At the vdW-DF-cx level, CuGe2As3 [Cc] shows a cell volume V of 527.5 Å³ and a number of formula units Z of 4.

According to r²SCAN, Si2(CN2)N2 [Aea2] has a cell volume V of 367.9 Å³ and a number of formula units Z of 4.

At the r²SCAN level, Ni2Zn3 [I4/mmm] shows a cell volume V of 121.0 Å³ and a number of atoms in the cell of 10.

According to SevenNet-l3i5 (machine-learned potential), PbHfO2S [P4/mmm] has a cell volume V (Z = 1) of 88.06 Å³.

According to PBEsol, Ag2Cu2TeO6 [C2/m] (remark: not the ground state) has a cell volume V of 302.8 Å³ and a number of formula units Z of 2.

According to MACE-MPA-0 (machine-learned potential), NbZrMo4 [F-43m] has a cell volume V (24 atoms) of 423.2 Å³.

At the PBEsol level, layered perovskite KLaTiO4 shows a cell volume V (Z = 2) of 195.6 Å³.

At the HSE06 level, Li2WO4-IV [C2/c] shows a cell volume V of 290.1 Å³ and a number of atoms in the cell of 28.

According to r²SCAN+SOC, Nb3In [Pm-3n] has a cell volume V of 149.6 Å³ and a number of formula units Z of 2.

At the PET-OMat-S (machine-learned potential) level, BiFeO3 [P4mm] (remark: not the ground state) shows a cell volume V of 69.62 Å³ and a number of formula units Z of 1.

At the r²SCAN level, V4C3 [Cmmm] shows a cell volume V (Z = 2) of 138.2 Å³.

At the r²SCAN level, Pb3Ho2Sn3S12 [Pmc21] shows a cell volume V (Z = 2) of 922.0 Å³ and a volume per atom of 23.05 Å³.